DFT results

Task: estimate the DFT (PBEsol) result for hexagonal YHg₂ (P6̄2m, hexagonal).
Answer: density 11.77 g/cm³ and states at Fermi level 0.30 per eV per atom

Q: What does r2SCAN with HSE06 band edges give for F on O's site in Na5Pr4Si4O16F (I-4) (site 8g at 0.2 0.77 0.05)?
A: The emission width at 300 K (hole capture at charge -1) is 0.82 eV.

Q: What does r2SCAN+U give for monoclinic PuTaO₆ (C2/m, monoclinic)?
A: The mean Bader basin volume (Pu) is 13.1 Å³, the mean Bader basin volume (Ta) is 9.1 Å³ and the mean Bader basin volume (O) is 15.4 Å³.

Q: What does HISS give for alpha-titanium (P6₃/mmc, hexagonal) (+2.4% biaxial strain in the (10-10) plane, other dimensions held)?
A: The lowest optical phonon at the zone centre (negative if imaginary) is -101.9 cm⁻¹.

Q: What does r2SCAN meta-GGA give for Mn4FeGe3 (P-31m)?
A: The electrons per atom (filled shells, Mn 3d) is 5.8, the band centre from the Fermi level (filled shells, Mn 3d) is -2.79 eV, the electrons per atom (filled shells, Fe 3d) is 6.9, the band centre from the Fermi level (filled shells, Fe 3d) is -2.52 eV, the electrons per atom (filled shells, Ge 4s) is 1.5 and the band centre from the Fermi level (filled shells, Ge 4s) is -9.80 eV.

Task: estimate the r2SCAN+rVV10 shifted to the HSE06 gap result for rhombohedral LuNb₆Cl₁₈ (R3̄, rhombohedral).
Answer: direct absorption at 589 nm 2.9 per μm

Q: What does SevenNet-0 (machine-learned potential) give for tetragonal Ag₄Cu (I4/m, tetragonal)?
A: The energy of formation is 0.06 eV per atom.

Q: What does r2SCAN meta-GGA give for tetragonal Y₅AgS₈ (I4̄, tetragonal)?
A: The elastic constant (C16) is -14.9 GPa.

Task: estimate the r2SCAN meta-GGA result for orthorhombic Pd₆Si (Cmcm, orthorhombic) (remark: elastically unstable).
Answer: density 10.7 g/cm³

Q: What does r2SCAN meta-GGA give for La3Ga5SnO14 (P321)?
A: The electron mass (in the ab plane) is 0.44 m_e and the electron mass (along c) is 0.42 m_e.

Q: What does r2SCAN meta-GGA give for triclinic Mg₄Ag₃Ga₅ (P1̄, triclinic)?
A: The states at the Fermi level per eV per atom of its element (Ag 4d) is 0.047, the states at the Fermi level per eV per atom of its element (Ga 4s) is 0.082 and the states at the Fermi level per eV per atom of its element (Ga 4p) is 0.35.

Q: What does HSE06 hybrid DFT give for a fluorine-for-oxygen substitution (F_{O}) in rhombohedral lithium niobite (R3m, rhombohedral) (site 3a at 0 0 0.42) (remark: further charges may be stable)?
A: The transition level above valence band (+1/0) is 1.39 eV, the transition level below conduction band (+1/0) is 1.06 eV, the transition level above valence band (0/-1) is 1.65 eV and the transition level below conduction band (0/-1) is 0.80 eV.